{"compound": "GeSi2O6", "space_group": "C2/c, No. 15", "method": "DFT-r2SCAN", "minimum nearest-neighbour distance [angstrom]": 1.608}
{"compound": "Ru2Si", "space_group": "C2/m, No. 12", "method": "DFT-r2SCAN", "minimum nearest-neighbour distance [angstrom]": 2.401}